First-principles data

monoclinic BaVWO6 in C2, no. 5
functional: r²SCAN+U
total spin moment: 1.00 μB per formula unit

tetragonal La3WN5 in I4/mcm, no. 140
functional: r²SCAN+rVV10
total spin moment: 0.00 μB per formula unit